{"formula": "Sr2CaMoO6", "sg": "Fm-3m", "case": "holes", "xc": "HSE06+SOC", "highest power factor over relaxation time (300 K) [×10¹⁰ W/(m K² s)]": 32, "highest power factor over relaxation time (600 K) [×10¹⁰ W/(m K² s)]": 60, "highest power factor over relaxation time (900 K) [×10¹⁰ W/(m K² s)]": 72}
{"formula": "CdAs2", "sg": "I4122", "case": "negative charge carriers (e⁻)", "xc": "HSE06+SOC", "highest power factor over relaxation time (300 K) [×10¹⁰ W/(m K² s)]": 4.8, "highest power factor over relaxation time (600 K) [×10¹⁰ W/(m K² s)]": 15, "highest power factor over relaxation time (900 K) [×10¹⁰ W/(m K² s)]": 29}
{"formula": "InNbO4", "sg": "P2/c", "case": "holes", "xc": "HSE06+SOC", "highest power factor over relaxation time (300 K) [×10¹⁰ W/(m K² s)]": 21, "highest power factor over relaxation time (600 K) [×10¹⁰ W/(m K² s)]": 37, "highest power factor over relaxation time (900 K) [×10¹⁰ W/(m K² s)]": 42}
{"formula": "C6H6BrCdNO3", "sg": "P-1", "case": "negative charge carriers (e⁻)", "xc": "HSE06+SOC", "highest power factor over relaxation time (300 K) [×10¹⁰ W/(m K² s)]": 5.5, "highest power factor over relaxation time (600 K) [×10¹⁰ W/(m K² s)]": 6.4, "highest power factor over relaxation time (900 K) [×10¹⁰ W/(m K² s)]": 6.0}
{"formula": "Bi2OSe2", "sg": "P4/nmm", "case": "negative charge carriers (e⁻)", "xc": "r2SCAN+SOC", "remark": "The undoped crystal's own electrons and holes change the coefficient by 10 μV/K or more up to 10¹⁹ per cm³ at 600 K and up to 10¹⁹ at 900 K, and the second set's often at heavier doping and lower temperature too. Those values hang on the gap, and on giving electrons and holes the same relaxation time. r2SCAN usually makes a gap too narrow. HSE06 gives these bands a gap of 0.48 eV", "highest power factor over relaxation time (with a coefficient of at least 100 microvolt per K, 900 K) [×10¹⁰ W/(m K² s)]": 38}
{"formula": "Ca2Mg2As2O", "sg": "I4/mmm", "case": "holes", "xc": "r2SCAN+SOC", "highest power factor over relaxation time (300 K) [×10¹⁰ W/(m K² s)]": 13, "highest power factor over relaxation time (600 K) [×10¹⁰ W/(m K² s)]": 49, "highest power factor over relaxation time (900 K) [×10¹⁰ W/(m K² s)]": 90}
{"formula": "Ag2SiTe2Se", "sg": "Cmc21", "case": "free holes", "xc": "r2SCAN+SOC", "remark": "The undoped crystal's own electrons and holes change the coefficient by 10 μV/K or more up to 10¹⁸ per cm³ at 600 K and up to 10¹⁹ at 900 K, and the second set's often at heavier doping and lower temperature too. Those values hang on the gap, and on giving electrons and holes the same relaxation time. r2SCAN usually makes a gap too narrow. HSE06 gives these bands a gap of 1.03 eV", "highest power factor over relaxation time (with a coefficient of at least 100 microvolt per K, 600 K) [×10¹⁰ W/(m K² s)]": 17}
{"formula": "SrCaAs2O7", "sg": "P-1", "case": "free holes", "xc": "r2SCAN+SOC", "remark": "The holes are so heavy that they may hop rather than move in bands, which the calculation assumes", "highest power factor over relaxation time (300 K) [×10¹⁰ W/(m K² s)]": 4.5, "highest power factor over relaxation time (600 K) [×10¹⁰ W/(m K² s)]": 4.9, "highest power factor over relaxation time (900 K) [×10¹⁰ W/(m K² s)]": 5.5}
{"formula": "AgAsSe2", "sg": "R-3m", "case": "free holes", "xc": "r2SCAN+SOC", "remark": "The undoped crystal's own electrons and holes change the coefficient by 10 μV/K or more up to 10¹⁹ per cm³ at 300 K, up to 10²⁰ at 600 K and up to 10²⁰ at 900 K, and the second set's often at heavier doping and lower temperature too. Those values, of which some even have their sign reversed, hang on the gap, and on giving electrons and holes the same relaxation time. r2SCAN usually makes a gap too narrow. HSE06 gives these bands a gap of 0.36 eV", "highest power factor over relaxation time (300 K) [×10¹⁰ W/(m K² s)]": 64, "highest power factor over relaxation time (600 K) [×10¹⁰ W/(m K² s)]": 150, "highest power factor over relaxation time (900 K) [×10¹⁰ W/(m K² s)]": 200}
{"formula": "Bi4Te5S", "sg": "Cm", "case": "electrons", "xc": "HSE06+SOC", "highest power factor over relaxation time (with a coefficient of at least 100 microvolt per K, 600 K) [×10¹⁰ W/(m K² s)]": 6.9}
{"formula": "SrBr2", "sg": "Pnma", "case": "free holes", "xc": "r2SCAN+SOC", "highest power factor over relaxation time (300 K) [×10¹⁰ W/(m K² s)]": 10, "highest power factor over relaxation time (900 K) [×10¹⁰ W/(m K² s)]": 19}
{"formula": "Ag3Bi3SnSe8", "sg": "R-3m", "case": "negative charge carriers (e⁻)", "xc": "HSE06+SOC", "highest power factor over relaxation time (300 K) [×10¹⁰ W/(m K² s)]": 11, "highest power factor over relaxation time (600 K) [×10¹⁰ W/(m K² s)]": 26, "highest power factor over relaxation time (900 K) [×10¹⁰ W/(m K² s)]": 37}
{"formula": "MgBeTe2", "sg": "P-4m2", "case": "free holes", "xc": "r2SCAN+SOC", "highest power factor over relaxation time (with a coefficient of at least 100 microvolt per K, 300 K) [×10¹⁰ W/(m K² s)]": 5.0, "highest power factor over relaxation time (with a coefficient of at least 100 microvolt per K, 600 K) [×10¹⁰ W/(m K² s)]": 23}
{"formula": "Rb2TeSe2", "sg": "Cmc21", "case": "holes", "xc": "r2SCAN+SOC", "remark": "The undoped crystal's own electrons and holes change the coefficient by 10 μV/K or more up to 10¹⁹ per cm³ at 900 K, and the second set's often at heavier doping and lower temperature too. Those values hang on the gap, and on giving electrons and holes the same relaxation time. r2SCAN usually makes a gap too narrow. HSE06 gives these bands a gap of 1.41 eV", "highest power factor over relaxation time (300 K) [×10¹⁰ W/(m K² s)]": 8.9, "highest power factor over relaxation time (600 K) [×10¹⁰ W/(m K² s)]": 17, "highest power factor over relaxation time (900 K) [×10¹⁰ W/(m K² s)]": 21}
{"formula": "BaSn3O4", "sg": "P-62c", "case": "negative charge carriers (e⁻)", "xc": "HSE06+SOC", "highest power factor over relaxation time (300 K) [×10¹⁰ W/(m K² s)]": 12, "highest power factor over relaxation time (600 K) [×10¹⁰ W/(m K² s)]": 28, "highest power factor over relaxation time (900 K) [×10¹⁰ W/(m K² s)]": 43}
{"formula": "AgAsSe3F6", "sg": "C2/m", "case": "electrons", "xc": "HSE06+SOC", "highest power factor over relaxation time (300 K) [×10¹⁰ W/(m K² s)]": 6.6, "highest power factor over relaxation time (600 K) [×10¹⁰ W/(m K² s)]": 12, "highest power factor over relaxation time (900 K) [×10¹⁰ W/(m K² s)]": 15}
{"formula": "BaCa2As2", "sg": "P-3m1", "case": "free holes", "xc": "r2SCAN+SOC", "highest power factor over relaxation time (300 K) [×10¹⁰ W/(m K² s)]": 20, "highest power factor over relaxation time (600 K) [×10¹⁰ W/(m K² s)]": 27, "highest power factor over relaxation time (900 K) [×10¹⁰ W/(m K² s)]": 28}
{"formula": "Ga2P3O9F3", "sg": "P63/m", "case": "holes", "xc": "r2SCAN+SOC", "remark": "The holes are so heavy that they may hop rather than move in bands, which the calculation assumes", "highest power factor over relaxation time (300 K) [×10¹⁰ W/(m K² s)]": 3.9, "highest power factor over relaxation time (600 K) [×10¹⁰ W/(m K² s)]": 4.4, "highest power factor over relaxation time (900 K) [×10¹⁰ W/(m K² s)]": 4.7}
{"formula": "In2HfS3", "sg": "P21/m", "case": "holes", "xc": "r2SCAN+SOC", "remark": "The undoped crystal's own electrons and holes change the coefficient by 10 μV/K or more up to 10¹⁹ per cm³ at 300 K, up to 10²⁰ at 600 K and up to 10²⁰ at 900 K, and the second set's often at heavier doping and lower temperature too. Those values, of which some even have their sign reversed, hang on the gap, and on giving electrons and holes the same relaxation time. r2SCAN usually makes a gap too narrow. HSE06 gives these bands a gap of 0.11 eV", "highest power factor over relaxation time (300 K) [×10¹⁰ W/(m K² s)]": 6.4, "highest power factor over relaxation time (600 K) [×10¹⁰ W/(m K² s)]": 10, "highest power factor over relaxation time (900 K) [×10¹⁰ W/(m K² s)]": 12}
{"formula": "MgP2", "sg": "Cmce", "case": "free holes", "xc": "HSE06+SOC", "highest power factor over relaxation time (with a coefficient of at least 100 microvolt per K, 300 K) [×10¹⁰ W/(m K² s)]": 4.5, "highest power factor over relaxation time (with a coefficient of at least 100 microvolt per K, 600 K) [×10¹⁰ W/(m K² s)]": 14}
{"formula": "KScF4", "sg": "C2/m", "case": "negative charge carriers (e⁻)", "xc": "r2SCAN+SOC", "highest power factor over relaxation time (300 K) [×10¹⁰ W/(m K² s)]": 6.0, "highest power factor over relaxation time (600 K) [×10¹⁰ W/(m K² s)]": 8.4, "highest power factor over relaxation time (900 K) [×10¹⁰ W/(m K² s)]": 12}
{"formula": "ordered Ba0.5Sr0.5As3", "sg": "Cm", "case": "negative charge carriers (e⁻)", "xc": "HSE06+SOC", "highest power factor over relaxation time (with a coefficient of at least 100 microvolt per K, 600 K) [×10¹⁰ W/(m K² s)]": 20, "highest power factor over relaxation time (with a coefficient of at least 100 microvolt per K, 900 K) [×10¹⁰ W/(m K² s)]": 44}
{"formula": "BaGeTeO6", "sg": "P-6c2", "case": "holes", "xc": "r2SCAN+SOC", "highest power factor over relaxation time (300 K) [×10¹⁰ W/(m K² s)]": 14, "highest power factor over relaxation time (600 K) [×10¹⁰ W/(m K² s)]": 20, "highest power factor over relaxation time (900 K) [×10¹⁰ W/(m K² s)]": 20}
{"formula": "BiIn3S4", "sg": "Cc", "case": "free holes", "xc": "r2SCAN+SOC", "remark": "The undoped crystal's own electrons and holes change the coefficient by 10 μV/K or more up to 10¹⁸ per cm³ at 600 K and up to 10¹⁹ at 900 K, and the second set's often at heavier doping and lower temperature too. Those values, of which some even have their sign reversed, hang on the gap, and on giving electrons and holes the same relaxation time. r2SCAN usually makes a gap too narrow. HSE06 gives these bands a gap of 1.05 eV", "highest power factor over relaxation time (300 K) [×10¹⁰ W/(m K² s)]": 6.1, "highest power factor over relaxation time (600 K) [×10¹⁰ W/(m K² s)]": 9.3, "highest power factor over relaxation time (900 K) [×10¹⁰ W/(m K² s)]": 9.5}
{"formula": "AgPtAsS2", "sg": "Cmc21", "case": "electrons", "xc": "HSE06+SOC", "highest power factor over relaxation time (with a coefficient of at least 100 microvolt per K, 300 K) [×10¹⁰ W/(m K² s)]": 10}
{"formula": "Li2O2", "sg": "Pnma", "case": "holes", "xc": "r2SCAN+SOC", "highest power factor over relaxation time (300 K) [×10¹⁰ W/(m K² s)]": 15, "highest power factor over relaxation time (600 K) [×10¹⁰ W/(m K² s)]": 39, "highest power factor over relaxation time (900 K) [×10¹⁰ W/(m K² s)]": 60}
{"formula": "Ba2P7Cl", "sg": "P21/m", "case": "negative charge carriers (e⁻)", "xc": "HSE06+SOC", "highest power factor over relaxation time (300 K) [×10¹⁰ W/(m K² s)]": 6.7, "highest power factor over relaxation time (600 K) [×10¹⁰ W/(m K² s)]": 18, "highest power factor over relaxation time (900 K) [×10¹⁰ W/(m K² s)]": 28}
{"formula": "K2Au2SnS4", "sg": "P-1", "case": "negative charge carriers (e⁻)", "xc": "r2SCAN+SOC", "highest power factor over relaxation time (with a coefficient of at least 100 microvolt per K, 300 K) [×10¹⁰ W/(m K² s)]": 2.8, "highest power factor over relaxation time (with a coefficient of at least 100 microvolt per K, 600 K) [×10¹⁰ W/(m K² s)]": 7.3}
{"formula": "LaCuOTe", "sg": "P4/nmm", "case": "negative charge carriers (e⁻)", "xc": "HSE06+SOC", "highest power factor over relaxation time (300 K) [×10¹⁰ W/(m K² s)]": 23, "highest power factor over relaxation time (600 K) [×10¹⁰ W/(m K² s)]": 55, "highest power factor over relaxation time (900 K) [×10¹⁰ W/(m K² s)]": 80}
{"formula": "3R-WS2", "case": "negative charge carriers (e⁻)", "xc": "r2SCAN+SOC", "remark": "The undoped crystal's own electrons and holes change the coefficient by 10 μV/K or more up to 10¹⁸ per cm³ at 900 K, and the second set's often at heavier doping and lower temperature too. Those values hang on the gap, and on giving electrons and holes the same relaxation time. r2SCAN usually makes a gap too narrow. HSE06 gives these bands a gap of 1.45 eV", "highest power factor over relaxation time (300 K) [×10¹⁰ W/(m K² s)]": 23, "highest power factor over relaxation time (600 K) [×10¹⁰ W/(m K² s)]": 66, "highest power factor over relaxation time (900 K) [×10¹⁰ W/(m K² s)]": 110}
{"formula": "In2Te2S", "sg": "Imm2", "case": "negative charge carriers (e⁻)", "xc": "HSE06+SOC", "highest power factor over relaxation time (with a coefficient of at least 100 microvolt per K, 300 K) [×10¹⁰ W/(m K² s)]": 1.6, "highest power factor over relaxation time (with a coefficient of at least 100 microvolt per K, 600 K) [×10¹⁰ W/(m K² s)]": 35}
{"formula": "HfS2", "sg": "P21/m", "case": "free holes", "xc": "r2SCAN+SOC", "highest power factor over relaxation time (300 K) [×10¹⁰ W/(m K² s)]": 16, "highest power factor over relaxation time (600 K) [×10¹⁰ W/(m K² s)]": 43, "highest power factor over relaxation time (900 K) [×10¹⁰ W/(m K² s)]": 67}